Computed values

We ran r²SCAN on BaCuZn$_{4}$ (C2/m, no. 12) and found that its elastic stiffness C46 is -5.8 GPa.
When TiV$_{2}$W (Immm, no. 71) (-3% biaxial strain in the (100) plane) is calculated with r²SCAN, the density of electronic states g(E) within roughly 0.2 eV on either side of the Fermi level is 1.327 states/eV per atom, the mean magnitude of the group velocity on the Fermi surface is 3.092 10⁵ m/s, the E(ε) − E(0) is 26.00 meV per atom and the average in-plane stress (σ$_{xx}$ + σ$_{yy}$)/2 (tensile > 0) is -9.273 GPa.
We ran r²SCAN on a neutral barium-site vacancy in beta-barium tetraborate (Ba-rich) and found that its formation energy without structural relaxation is 11.57 eV and its change in net magnetic moment is 2 μ_B.
We ran r²SCAN+rVV10 on CsNa$_{2}$LiCl$_{4}$ (Cmcm, no. 63) and found that its E_above_hull is 20 meV per atom, its atomization energy per atom is 3.41 eV per atom and its theoretical density is 2.70 g cm⁻³.
We ran HSE06 on a random mixed crystal of Sb$_{0.429}$Bi$_{3.571}$GeTe$_{7}$ (P$\bar{3}$m1, no. 164) and found that its theoretical E$_{gap}$ is 0.91 eV.
We ran r²SCAN+U shifted to the HSE06 gap on SrMn$_{6}$O$_{12}$ (C2/m, no. 12) and found that its long-wavelength refractive index is 2.59, its high-frequency dielectric constant is 6.70, its optical constant n at 589 nm is 3.11, its Δn(λ → ∞) is 0.236, its Δn at 589 nm is 0.772 and its photon energy at which the direct absorption coefficient reaches 1 μm⁻¹ is 1.72 eV.
We ran r²SCAN on Ba2Ni (P42/mnm) and found that its formation energy is 0.09 eV per atom.
When a crystalline IrRu gate on a-HfO$_{2}$, with 7 O/nm² at the interface is calculated with r²SCAN (remark: a learned potential made the glass; this method failed its lab check), the effective work function is 5.754 eV.
We ran r²SCAN+rVV10 on KGaSb (Pmmn, no. 59) and found that its light transmittance τ$_{v}$ of a 10 nm layer is 33 %, its energy width ΔE of the hyperbolic window is 0.99 eV and its mean ε2 over 800–2500 nm (interband only, no Drude term) is 0.91.
We ran r²SCAN on La$_{2}$RuCuN (P4/mmm, no. 123) and found that its mean atoms-in-molecules (AIM) charge on La is 1.45 e, its mean atoms-in-molecules (AIM) charge on Ru is -0.41 e, its mean atoms-in-molecules (AIM) charge on Cu is -1.02 e and its mean atoms-in-molecules (AIM) charge on N is -1.48 e.
When Zr$_{3}$In/SiGe(001) is calculated with r²SCAN with HSE06 band edges (remark: this method failed its lab check), the Schottky barrier height for electrons is 0.69 eV and the Schottky barrier height for holes is 0.34 eV.
We ran mTASK on LiHgCl$_{3}$ (C2/m, no. 12) (remark: doubtful) and found that its m$_{h}$* (harmonic average over directions) is 1.627 mₑ.
When Ru$_{2}$HfSb (P4/mmm, no. 123) is calculated with r²SCAN, the ε$_{2}$^inter(3 eV) is 22 and the ε$_{2}$^inter(5 eV) is 18.
When the 2D heterostructure ZrSeS/WTe$_{2}$ is calculated with r²SCAN+rVV10 (remark: unreliable, as it has next to no gap), the binding energy between the layers is 15.83 meV Å⁻², the interlayer distance is 3.544 Å and the interfacial dipole is 0.228 eV.
We ran r²SCAN+SOC on electrons in InCl3 (C2/m) and found that its thermopower S with 1e+18 carriers/cm³ at 900 K is -600 μV/K, its thermopower S with 1e+19 carriers/cm³ at 900 K is -404 μV/K, its thermopower S with 1e+20 carriers/cm³ at 900 K is -224 μV/K and its thermopower S with 1e+21 carriers/cm³ at 900 K is -107 μV/K.
When LiOTf (LiCSO$_{3}$F$_{3}$) (P2$_{1}$/c, no. 14) is calculated with r²SCAN+rVV10, the vib. free energy (50 K) is 96 meV per atom, the vib. free energy (100 K) is 93 meV per atom, the vib. free energy (200 K) is 82 meV per atom, the vib. free energy (298 K) is 64 meV per atom, the vib. free energy (600 K) is -20 meV per atom and the vib. free energy (1000 K) is -182 meV per atom.